Simulation summary

Q: What does DFT (PBEsol) give for HfZr2N3 (P-3m1) (remark: doubtful)?
A: The ab-plane unscreened plasma frequency is 8.291 eV.